TeSeF (P1̄) by r²SCAN+rVV10 → electric field gradient V_zz at Te -47.2 ×10²¹ V/m², EFG asymmetry parameter η at the Te site 0.92, electric field gradient V_zz at Se 30.5 ×10²¹ V/m², EFG asymmetry parameter η at the Se site 0.79, electric field gradient V_zz at F 9.36 ×10²¹ V/m², EFG asymmetry parameter η at the F site 0.49
RaSr₂F₆ (I4/mmm) by r2SCAN → electric field gradient V_zz at Ra -29.0 ×10²¹ V/m², EFG asymmetry parameter η at the Ra site 0.00, electric field gradient V_zz at Sr 1.72 ×10²¹ V/m², EFG asymmetry parameter η at the Sr site 0.00, size of the Sr NMR quadrupolar coupling C_Q 12.7 MHz, highest-frequency Sr NQR line 2.11 MHz
Cu2Te2Se5 (C2/m) by r²SCAN+rVV10 → electric field gradient V_zz at Cu 2.85 ×10²¹ V/m², EFG asymmetry parameter η at the Cu site 0.08, size of the Cu NMR quadrupolar coupling C_Q 15.2 MHz, highest-frequency Cu NQR line 7.58 MHz, electric field gradient V_zz at Te -18.6 ×10²¹ V/m², EFG asymmetry parameter η at the Te site 0.38
RbKSnSe3 (P-1) by r²SCAN+rVV10 → electric field gradient V_zz at Rb -3.17 ×10²¹ V/m², EFG asymmetry parameter η at the Rb site 0.80, size of the Rb NMR quadrupolar coupling C_Q 10.2 MHz, highest-frequency Rb NQR line 5.63 MHz, electric field gradient V_zz at K 0.65 ×10²¹ V/m², EFG asymmetry parameter η at the K site 0.48
MnInAlTe₄ (I4̄) by r²SCAN+rVV10 → electric field gradient V_zz at Mn -0.49 ×10²¹ V/m², EFG asymmetry parameter η at the Mn site 0.02, size of the Mn NMR quadrupolar coupling C_Q 3.94 MHz, highest-frequency Mn NQR line 1.18 MHz, electric field gradient V_zz at In -0.75 ×10²¹ V/m², EFG asymmetry parameter η at the In site 0.07
Ti₄W₂Al₃C₃ (C2/c) by r2SCAN → electric field gradient V_zz at W 5.55 ×10²¹ V/m², EFG asymmetry parameter η at the W site 0.42
LaCoSeO₆ (P312) by r²SCAN+U → electric field gradient V_zz at La -20.2 ×10²¹ V/m², EFG asymmetry parameter η at the La site 0.00, size of the La NMR quadrupolar coupling C_Q 100 MHz, highest-frequency La NQR line 21.5 MHz, electric field gradient V_zz at Co 0.71 ×10²¹ V/m², EFG asymmetry parameter η at the Co site 0.00
CsBe2(BO3)F2 (R32) by r2SCAN → electric field gradient V_zz at Cs 2.56 ×10²¹ V/m², EFG asymmetry parameter η at the Cs site 0.00, size of the Cs NMR quadrupolar coupling C_Q 0.212 MHz, highest-frequency Cs NQR line 0.045 MHz, electric field gradient V_zz at Be -0.134 ×10²¹ V/m², EFG asymmetry parameter η at the Be site 0.00
CaZn9Al2 (I41/amd) by r2SCAN → electric field gradient V_zz at Ca 0.22 ×10²¹ V/m², EFG asymmetry parameter η at the Ca site 0.00, size of the Ca NMR quadrupolar coupling C_Q 0.221 MHz, highest-frequency Ca NQR line 0.047 MHz, electric field gradient V_zz at Al -1.45 ×10²¹ V/m², EFG asymmetry parameter η at the Al site 0.67
HfCo₂B₂ (I4/mmm) by r2SCAN → electric field gradient V_zz at Hf -18.8 ×10²¹ V/m², EFG asymmetry parameter η at the Hf site 0.00, size of the Hf NMR quadrupolar coupling C_Q 1529 MHz, highest-frequency Hf NQR line 328 MHz, electric field gradient V_zz at Co 1.06 ×10²¹ V/m², EFG asymmetry parameter η at the Co site 0.00
TaV3Ga2 (C2/m) by r2SCAN → electric field gradient V_zz at Ta 24.0 ×10²¹ V/m², EFG asymmetry parameter η at the Ta site 0.69, size of the Ta NMR quadrupolar coupling C_Q 1839 MHz, highest-frequency Ta NQR line 374 MHz
Zr3Ni2Zn9 (Immm) by r2SCAN → electric field gradient V_zz at Ni -1.06 ×10²¹ V/m², EFG asymmetry parameter η at the Ni site 0.41, size of the Ni NMR quadrupolar coupling C_Q 4.15 MHz, highest-frequency Ni NQR line 2.13 MHz